Simulation summary

Calculations on CuCoMnF6 (space group C2/c) with r2SCAN+U yield an atomic volume of 11.8 Å³/atom.
Calculations on Zr3Tc3Si2B (space group P-62m, #189) with r2SCAN yield an atomic volume of 15.2 Å³/atom.